## PbNpF6 (lead neptunium fluoride) (Fm-3m, cubic)
r²SCAN+U results
nearest-neighbour Np–F distance: 2.17 angstrom
nearest-neighbour Pb–F distance: 2.45 angstrom

## HfRe2 (P63/mmc)
DFT (r2SCAN) results
NN Re–Re separation: 2.54 angstrom
nearest-neighbour Hf–Re distance: 3.05 angstrom